| Compound | Space group | Functional | Result |
|---|---|---|---|
| RuAl2 | I4/mmm | MACE-MPA-0 (machine-learned potential) | unit cell volume (6 atoms) 82.72 Å³ |
| As4 Cd1 Ga4 Te1 | No. 160 | PET-OMat-S+D3(BJ) (machine-learned potential) | unit-cell volume (hexagonal axes, Z = 3) 748.0 Å³; volume per atom 24.93 Å³ |
| Ag1 Pt2 | No. 141 | MACE-MPA-0 (machine-learned potential) | volume of the conventional unit cell (Z = 4) 208.4 Å³ |
| Bi2 Hf3 P2 Ti1 | No. 156 | r2SCAN | volume of the unit cell (8 atoms) 165.2 Å³; volume per atom 20.65 Å³ |
| Mo2IrRh | I4/mmm | r2SCAN | unit cell volume 116.9 Å³; number of formula units Z 2 |
| KNaTa2O6 | R3 | r²SCAN+rVV10 | unit cell volume (hexagonal axes, 30 atoms) 371.1 Å³ |
| Br3 Co1 H4 N1 | No. 2 | r²SCAN+U+rVV10 | cell volume V 289.4 Å³; number of formula units Z 2 |
| Li4 S7 Sb2 | No. 5 | r2SCAN | volume of the unit cell 618.5 Å³; number of formula units Z 2; volume per atom 23.79 Å³ |
| AsSe2 | C2/m | rVV10 | volume of the conventional unit cell 317.8 Å³; number of formula units Z 4 |
| Fe1 Ga1 Hf1 Ir1 | No. 216 | r2SCAN | unit cell volume (Z = 4) 234.6 Å³; volume per atom 14.66 Å³ |
| InGaZnO4 | R3m | MACE-MPA-0 (machine-learned potential) | unit cell volume (hexagonal axes, Z = 3) 256.4 Å³ |
| Heusler Pd2TiAl | Fm-3m | r2SCAN | unit cell volume 239.5 Å³; number of atoms in the cell 16 |